Simulation summary

1. Pd₂₁Ge₈ (space group I4₁/a, tetragonal), calculated at 300 K: DFT (r2SCAN) median free path (heat carriers) 5.0 nm, median speed (heat carriers) 1.6 km/s, median lifetime (heat carriers) 3.2 ps
2. BiAgO₂ (space group P2₁/m, monoclinic), calculated at 300 K: r²SCAN+rVV10 median free path (heat carriers) 20 nm, median speed (heat carriers) 1.7 km/s, median lifetime (heat carriers) 12 ps
3. BiCaSe₂F (space group P4/nmm, tetragonal), calculated at 300 K: r²SCAN+rVV10 median free path (heat carriers) 9.6 nm, median speed (heat carriers) 1.9 km/s, median lifetime (heat carriers) 5.3 ps
4. Ag₃YP₂S₈ (space group C2/c, monoclinic), calculated at 300 K: DFT (r2SCAN) median free path (heat carriers) 18 nm, median speed (heat carriers) 1.7 km/s, median lifetime (heat carriers) 8.2 ps
5. CrInZnSe₄ (space group Imma, orthorhombic), calculated at 300 K: DFT (r2SCAN) median free path (heat carriers) 100 nm, median speed (heat carriers) 2.3 km/s, median lifetime (heat carriers) 38 ps
6. HoNaSe₂ (space group R-3m, rhombohedral), calculated at 300 K: r²SCAN+rVV10 median free path (heat carriers) 19 nm, median speed (heat carriers) 1.7 km/s, median lifetime (heat carriers) 12 ps
7. FePS (space group Pmn21), at 600 K: DFT (r2SCAN) median free path (heat carriers) 21 nm, median speed (heat carriers) 3.9 km/s, median lifetime (heat carriers) 5.7 ps
8. IrF3 (space group R-3c), at 600 K: DFT (r2SCAN) median free path (heat carriers) 27 nm, median speed (heat carriers) 3.1 km/s, median lifetime (heat carriers) 8.0 ps
9. ZnCu₂O₄ (space group Fd-3m, cubic), calculated at 600 K: DFT (r2SCAN) median free path (heat carriers) 74 nm, median speed (heat carriers) 3.4 km/s, median lifetime (heat carriers) 17 ps
10. Bi₂Ni₄Zr₂HfSb₂ (space group I-42m, tetragonal), calculated at 600 K: DFT (r2SCAN) median free path (heat carriers) 39 nm, median speed (heat carriers) 2.4 km/s, median lifetime (heat carriers) 12 ps
11. Y₂Se₂S (space group Immm, orthorhombic), calculated at 600 K: r²SCAN+rVV10 median free path (heat carriers) 19 nm, median speed (heat carriers) 2.4 km/s, median lifetime (heat carriers) 6.8 ps
12. LuRbO₂ (space group R-3m, rhombohedral), calculated at 600 K: DFT (r2SCAN) median free path (heat carriers) 9.3 nm, median speed (heat carriers) 2.5 km/s, median lifetime (heat carriers) 3.8 ps
13. In₂ZnTe₂Se₂ (space group P1, triclinic), calculated at 600 K: r²SCAN+rVV10 median free path (heat carriers) 38 nm, median speed (heat carriers) 1.7 km/s, median lifetime (heat carriers) 19 ps
14. Sc₂SrO₄ (space group Fd-3m, cubic), calculated at 300 K: DFT (r2SCAN) median free path (heat carriers) 33 nm, median speed (heat carriers) 3.4 km/s, median lifetime (heat carriers) 7.8 ps
15. BiSb₃Te₆ (space group Cm, monoclinic), calculated at 300 K: r²SCAN+rVV10 median free path (heat carriers) 25 nm, median speed (heat carriers) 1.4 km/s, median lifetime (heat carriers) 17 ps
16. Ag3CuIn4Te8 (space group P-4), at 300 K: r²SCAN+rVV10 median free path (heat carriers) 84 nm, median speed (heat carriers) 1.5 km/s, median lifetime (heat carriers) 61 ps